DFT results

| formula | symmetry | method | remark | energy of mixing from KCaBr3 and KCaI3 in the R-3 structure [meV/atom] |
|---|---|---|---|---|
| K2Ca2IBr5 | P1 | LDA | doubtful: it includes the strain energy of another functional's geometry | 2.981 |